Simulation summary

r2SCAN run on lithium protactinium plutonium sulfide (LiPa₂PuS₄) (P2/m, monoclinic) finished: bulk resistivity times mean free path along the axis where the product is largest = 82.3 ×10⁻¹⁶ Ω m², charge-current spin polarization Pj = 63 %
r2SCAN run on BeS (beryllium sulfide) (P4₂/mnm, tetragonal) finished: vibrational free energy F_vib at T = 50 K = 73 meV atom⁻¹, vibrational free energy F_vib at T = 100 K = 72 meV atom⁻¹, vibrational free energy F_vib at T = 200 K = 66 meV atom⁻¹, vibrational free energy F_vib at T = 298 K = 53 meV atom⁻¹, vibrational free energy F_vib at T = 600 K = -21 meV atom⁻¹, vibrational free energy F_vib at T = 1000 K = -174 meV atom⁻¹
HSE06 run on w-aluminum nitride, Cr at an interstitial site finished: (+2/+3) charge transition level above the VBM = 1.78 eV, (+2/+3) charge transition level below the CBM = 3.82 eV, (+1/+2) charge transition level above the VBM = 2.87 eV, (+1/+2) charge transition level below the CBM = 2.73 eV, (0/+1) charge transition level above the VBM = 4.45 eV, (0/+1) charge transition level below the CBM = 1.15 eV
r2SCAN run on silver cadmium aluminum sulfide (AgCd₂AlS₄) (I-42m, tetragonal) finished: n (E ⊥ c) = 2.325, refractive index for light polarized along the c axis = 2.286
HSE06 + spin-orbit coupling run on junction between Si and Ge₀.₉₀₆₂₅Si₀.₀₉₃₇₅, pseudomorphic on Ge(001) finished: ΔEc (Ge0.90625Si0.09375 relative to Si) = 0.774 eV, ΔEv (Si relative to Ge0.90625Si0.09375) = -0.466 eV, calculated energy gap of Si = 0.469 eV, calculated energy gap of Ge0.90625Si0.09375 = 0.776 eV
HSE06 run on Hf1 K2 O4 (C2/c, monoclinic) finished: calculated bandgap = 5.43 eV
r2SCAN run on Ho2O2(SO4) (C2/c), at 300 K finished: median vg of heat-carrying phonons along the κ_max direction = 1.8 km s⁻¹, median lifetime of heat-carrying phonons along the direction of highest thermal conductivity = 5.1 ps
PET-OMat-S+D3(BJ) (machine-learned potential) run on As1 P1 Sr2 Zn1 (Cmc2₁, orthorhombic) finished: formation energy = -0.96 eV atom⁻¹